tetragonal CuPt₉Ta₂ [P4/mmm, tetragonal] | r²SCAN | mean Bader basin volume V_Bader of Ta: 11.6 Å^3 | mean Bader basin volume V_Bader of Pt: 16.6 Å^3 | mean Bader basin volume V_Bader of Cu: 10.6 Å^3
monoclinic GaNa₃Se₃ [P2₁/c, monoclinic] | r2SCAN+rVV10 | mean Bader basin volume V_Bader of Na: 10.1 Å^3 | mean Bader basin volume V_Bader of Ga: 13.8 Å^3 | mean Bader basin volume V_Bader of Se: 43.2 Å^3
ErCuIn [P-62m] | r²SCAN | mean Bader basin volume V_Bader of Er: 16.9 Å^3 | mean Bader basin volume V_Bader of Cu: 19.9 Å^3 | mean Bader basin volume V_Bader of In: 24.1 Å^3
orthorhombic F₁₀K₅Li₂Nd [Pnma, orthorhombic] | r²SCAN | mean Bader basin volume V_Bader of K: 18.6 Å^3 | mean Bader basin volume V_Bader of Li: 2.8 Å^3 | mean Bader basin volume V_Bader of Nd: 15.6 Å^3 | mean Bader basin volume V_Bader of F: 15.9 Å^3